First-principles data

We ran DFT-r2SCAN on Ga9Au2Y3 in Immm and found that its interband ε2 (3 eV) is 19 and its interband ε2 (5 eV) is 7.4.
When AgNb2Te4 in Pm is calculated with r²SCAN+rVV10, the interband ε2 (0.5 eV) is 17, the interband ε2 (0.75 eV) is 15, the interband ε2 (1 eV) is 13, the interband ε2 (1.25 eV) is 11, the interband ε2 (1.5 eV) is 10 and the interband ε2 (2 eV) is 7.7.